crystal & symmetry & method & remark & magnetic moment [μB/atom] \\
\hline
monoclinic intermetallic Ba$_{8}$Rh$_{2}$Ag & C2/m & r²SCAN & - & 0.03 \\
cubic intermetallic FeRh$_{7}$ & Fm-3m & r²SCAN & - & 0.00 \\
trigonal cesium calcium uranium chloride CsCaUCl$_{6}$ & P-31c & r²SCAN+U & - & 0.33 \\
orthorhombic intermetallic ZrVCo & Amm2 & r²SCAN & - & 0.00 \\
monoclinic B5 Ge1 Si1 & Cm & r²SCAN & - & 0.00 \\
cubic intermetallic NiRh$_{4}$In$_{3}$ & Im-3m & PBEsol & the magnetic order is undecided & 0.00 \\
cubic intermetallic Ti$_{2}$Co & Fd-3m & r²SCAN & - & 0.00 \\
triclinic Hg1 Mn2 S1 Te4 Zn2 & P1 & HSE06 & - & 1.00 \\